First-principles data

DFT-PBE gives CdGaInO4 (Imma, no. 74) a cell volume (Z = 4) of 369.5 Å³.

r2SCAN+rVV10 predicts that BeF4Sn (Cm, no. 8) has a cell volume (Z = 2) of 166.2 Å³.

r2SCAN+rVV10 gives As6ScSr3Zr2 (C2/m, no. 12) a cell volume of 596.6 Å³, a number of atoms in the cell of 24 and a volume per atom of 24.86 Å³.

DFT-HSE06 gives GaNi2Ti (P4/mmm, no. 123) a cell volume (4 atoms) of 51.16 Å³.

MS2 predicts that GeHfIrLi (F-43m, no. 216) has a cell volume (Z = 4) of 236.7 Å³.

DFT-r2SCAN gives Ti2NbIn (P4/mmm) a cell volume of 72.40 Å³ and a number of formula units Z of 1.

DFT-PBEsol gives Al3In4P2Sb5 (R3m, no. 160) a cell volume (hexagonal axes, Z = 3) of 1239 Å³.

r2SCAN+rVV10 predicts that BN2Sc (P-62m, no. 189) has a cell volume of 128.6 Å³ and a number of formula units Z of 3.

SevenNet-l3i5 (machine-learned potential) gives Ag6AlGaMg8 (I4/mmm, no. 139) a cell volume of 600.5 Å³ and a number of formula units Z of 2.

DFT-r2SCAN gives Ba6Lu4O10(O2)3 (P-1) a cell volume of 429.5 Å³, a number of formula units Z of 1 and a volume per atom of 16.52 Å³.

rigid-ion Morse (force field) gives rutile TiO2 (P42/mnm) a cell volume (6 atoms) of 62.80 Å³.

SevenNet-l3i5 (machine-learned potential) predicts that AgBr6Cs2Sb double perovskite (Fm-3m, no. 225) has a cell volume (Z = 4) of 1467 Å³.